Task: estimate the r²SCAN result for Fe2CoAl4 (space group C2/m).
Answer: cell volume (Z = 2) 190.8 Å³